Crystal  Space group  Theory  Result
antiperovskite AlFe<sub>3</sub>C  -  PBEsol  unit cell volume 51.17 Å³; number of formula units Z 1
GaAlRu<sub>2</sub>  P4/mmm  HSE06  unit cell volume 53.02 Å³; number of atoms in the cell 4; volume per atom 13.25 Å³
Fe<sub>2</sub>LaC<sub>2</sub>  Fddd  PET-OMat-S (machine-learned potential)  unit cell volume (Z = 8) 480.0 Å³
Be<sub>3</sub>ZnSe<sub>4</sub>  I-42m  HSE06  unit cell volume 295.2 Å³; number of atoms in the cell 16